{"compound": "BaCa(CO3)2", "space_group": "P21/m", "method": "an estimate of Ce³⁺'s light (r2SCAN+U ΔSCF and a learned potential's force constants, scaled to measurement)", "estimated Ce³⁺ 5d–4f photoluminescence (PL) energy [eV]": 3.35}
{"compound": "tetragonal Ca3 Lu8 O16 Sr1", "space_group": "P-4m2, no. 115", "method": "an estimate of Ce³⁺'s light (r2SCAN+U ΔSCF and a learned potential's force constants, scaled to measurement)", "estimated Ce³⁺ 5d–4f photoluminescence (PL) energy [eV]": 3.07}